Simulation summary

According to BEEF-vdW, Mo3SnSe2Te6 (P3m1) has a cell volume V (12 atoms) of 325.5 Å³.
At the HSEsol level, In15PbSe8S16 (Pm) shows a unit cell volume (80 atoms) of 2438 Å³.
According to DFT (PBEsol), Tl2CaSe2O8 (R-3m) has a unit cell volume (hexagonal axes) of 608.0 Å³ and a number of formula units Z of 3.
According to PET-OMat-S (machine-learned potential), LuCu2Si (lutetium copper silicide) (Cmcm) has a volume of the conventional unit cell (16 atoms) of 250.3 Å³.
According to vdW-DF2, GaNaSbH (P3m1) has a cell volume of 97.13 Å³ and a number of formula units Z of 1.
At the SevenNet-0 (machine-learned potential) level, Ti3C2Ta (P63/mmc) shows a unit cell volume of 157.5 Å³ and a number of formula units Z of 2.
According to DFT (r2SCAN), NaFeN (sodium iron nitride) (P63mc) has a unit cell volume (6 atoms) of 85.44 Å³.
At the DFT (r2SCAN) level, cobalt mononitride (P63mc) shows a cell volume V (4 atoms) of 37.65 Å³ and a volume per atom of 9.413 Å³.
According to optB88-vdW, InGa3Se4 (indium gallium selenide) (Pm-3m) has a conventional cell volume of 184.3 Å³ and a number of formula units Z of 1.
According to PET-OMat-S (machine-learned potential), SnPb2SeTe2 (Cm) has a cell volume V of 792.0 Å³, a number of formula units Z of 4 and a volume per atom of 33.00 Å³.
According to DFT (PBEsol), In2Ir2O7 (indium iridium oxide) (Fd-3m) has a unit cell volume (Z = 8) of 1003 Å³.
According to PET-OMat-S (machine-learned potential), Co5Pt3Ni2 (P4/mmm) has a volume of the unit cell of 124.2 Å³ and a number of formula units Z of 1.
According to vdW-DF3-opt1, the Zr-Hf-Mo compound ZrHf2Mo (P4/mmm) has a cell volume (4 atoms) of 79.38 Å³.
At the DFT (PBEsol) level, ZrVSi2 (zirconium vanadium silicide) (Pmc21) shows a unit-cell volume of 121.8 Å³ and a number of atoms in the cell of 8.
At the DFT (PBEsol) level, stannite SnHgCu2Se4 (I-42m) shows a unit cell volume (Z = 2) of 387.5 Å³ and a volume per atom of 24.22 Å³.
According to MEAM (force field), rock-salt titanium nitride has a unit-cell volume (Z = 4) of 76.17 Å³.
At the EAM (force field) level, the Co-Al compound CoAl5 (P4/mmm) shows a cell volume V (6 atoms) of 93.93 Å³.
According to SevenNet-0 (machine-learned potential), Ce2NbVO8 (cerium niobium vanadium oxide) (I-4) has a volume of the conventional unit cell (24 atoms) of 315.7 Å³.
At the DFT (PBEsol) level, HfTaN2 (P63/mmc) shows a cell volume V (8 atoms) of 87.03 Å³.
At the DFT (r2SCAN) level, the Ba-Ca-Cu compound BaCaCu3 (R-3m) shows a volume of the unit cell (hexagonal axes, Z = 6) of 761.7 Å³.
According to PET-OMat-S (machine-learned potential), the Nb-Co-Cu compound Nb2CoCu (I4/mmm) has a unit cell volume (Z = 4) of 236.2 Å³ and a volume per atom of 14.76 Å³.
According to DFT (r2SCAN), the Y-Mg-Al compound YMg14Al (Amm2) has a conventional cell volume (32 atoms) of 730.2 Å³ and a volume per atom of 22.82 Å³.
According to r²SCAN+U, ZnNi2B2O6 (Pnnm) has a unit cell volume (Z = 2) of 203.1 Å³ and a volume per atom of 9.230 Å³.
At the MACE-MPA-0 (machine-learned potential) level, Sc5As4Se (Immm) shows a cell volume V of 412.4 Å³ and a number of atoms in the cell of 20.
At the r²SCAN+D4 level, C (R-3m) shows a cell volume V (hexagonal axes, 12 atoms) of 108.5 Å³.
At the r²SCAN+D3(BJ) level, Bi3SbSe3Te3 (Cm) shows a unit-cell volume of 630.4 Å³, a number of atoms in the cell of 20 and a volume per atom of 31.52 Å³.
According to PET-MAD-S 1.6 (machine-learned potential), Cd3Mg2Se3Te2 (R3m) has a unit cell volume (hexagonal axes) of 911.2 Å³ and a number of formula units Z of 3.
At the EAM (force field) level, the Co-Ag compound CoAg5 (Cmmm) (remark: not the ground state) shows a volume of the conventional unit cell of 193.4 Å³ and a number of formula units Z of 2.
According to r²SCAN+rVV10, Sn3NbTe5 (tin niobium telluride) (P-1) has a conventional cell volume (Z = 5) of 1362 Å³.
According to DFT (r2SCAN), lead fluorobromide (P4/nmm) has a unit cell volume of 135.2 Å³ and a number of atoms in the cell of 6.
According to DFT (PBEsol), the Zr-Pt-Cu-Sn compound ZrPtCuSn (F-43m) has a volume of the unit cell (Z = 4) of 273.8 Å³.
According to DFT (r2SCAN), Y2AlSi2 (yttrium aluminum silicide) (Immm) has a cell volume V of 203.5 Å³ and a number of formula units Z of 2.